{"formula": "Li2CaMgAl2N4", "sg": "Pc", "xc": "HSE", "calculated band gap [eV]": 4.4}
{"formula": "LaRhSn", "sg": "C2/m, no. 12", "xc": "r²SCAN", "principal EFG component Vzz at the Sn site [×10²¹ V/m²]": -16.0, "asymmetry parameter η of the Sn EFG tensor": 0.75}